Y-Zr-Al compound YZr3Al8 in P3m1 | PET-OMat-S (machine-learned potential) | E_f -0.52 eV atom⁻¹
AgAuSe3Si in P21/c | r²SCAN+rVV10 | E_f -0.24 eV atom⁻¹
Br6Mn15O20 in Fm-3m | r²SCAN+U | E_f -1.82 eV atom⁻¹
Hg-Cd compound Hg6Cd in R-3 | r2SCAN | E_f 0.00 eV atom⁻¹